Calculated properties

| crystal | space group | theory | remark | result |
|---|---|---|---|---|
| hexagonal Ga4MgYb | P-6m2 | PBEsol + spin-orbit coupling | - | ωp (E ∥ a) 3.5 eV; plasma frequency ωp along c 2.0 eV |
| orthorhombic Au3Y4Zn | Pmm2 | DFT-r2SCAN | elastically unstable | elastic modulus c44 35.9 GPa; elastic modulus c55 -9.3 GPa; elastic modulus c66 41.8 GPa |